With DFT (r2SCAN), we obtain for the (0001) face of rhombohedral Rh₃Bi₂ (R3̄m) a workfunction of 4.34 eV.

With DFT (r2SCAN), we obtain for the (10-10) surface of AlTi4N3 (P63/mmc) (ending in half a plane of Ti4N2 over AlTi2N2) a workfunction of 3.89 eV.

With DFT (PBEsol), we obtain for a (11-20) film of MgScIr₂Ga₂ (about 9 Å thick) a workfunction of 4.41 eV.

Calculations on a sheet of trigonal SnB₂O₃F₂ (P31m) (5 layers) with optB88-vdW (remark: doubtful) yield a workfunction of 10.08 eV.

With DFT (r2SCAN), we obtain for the (100) face of cubic ScTe (scandium monotelluride) (Fm3̄m) a workfunction of 3.47 eV.

Calculations on the (321) face of cubic Ta₆PtAl (Pm3̄) with DFT (r2SCAN) yield a workfunction of 3.96 eV.

With DFT (r2SCAN), we obtain for the (211) surface of Y2Ni2In (P4/mbm) (no spin) a workfunction of 3.52 eV.

With HSEsol, we obtain for the (101̄0) face of hexagonal MgNi₂In (P6₃/mmc) (3.7 Å film) (remark: doubtful) a workfunction of 4.52 eV.